DFT results

crystal	space group	method	result
Ti₃VCr₂N₂	#164	DFT (PBEsol)	cell volume V (16 atoms) 184.8 Å³
Sr₆S₅Te	#12	DFT (PBEsol)	unit-cell volume (Z = 2) 674.9 Å³
C15 LaRh2	Fd-3m	r2SCANh	unit-cell volume 444.0 Å³; number of formula units Z 8
CsK₄CuBi₂	#166	DFT (r2SCAN)	unit cell volume (hexagonal axes) 940.6 Å³; number of atoms in the cell 24